Compound  Space group  Method  Bulk modulus [GPa]
AgGaSnSe4  Imma  PET-OMat-S (machine-learned potential)  53
Sc₂Se₃ (scandium sesquiselenide)  R3̄, rhombohedral  DFT-r2SCAN  54